Simulation summary

| formula | symmetry | system | method | result |
|---|---|---|---|---|
| Cd2ZnS3 | Cmc21, #36 | light: lamp, lifetime: 1, gap: HSE06, bands: semilocal | a photovoltaic cell's simulation (drift-diffusion, with HSE06's gap and AMSET on r2SCAN's bands) | η_cell under lamp irradiation 5.3 %; open-circuit voltage (V_OC) under the lamp 1.46 V; short-circuit current density J_sc normalized to lamp irradiance 44 mA/W; fill factor (FF) under the lamp 84 % |
| Rb2SiAs2 | Ibam | - | a photovoltaic cell's simulation (drift-diffusion, with HSE06's gap and AMSET on r2SCAN's bands) | η_cell under lamp irradiation 5.93 %; fill factor (FF) under the lamp 74 %; short-circuit current density J_sc normalized to lamp irradiance 119 mA/W; open-circuit voltage (V_OC) under the lamp 0.67 V |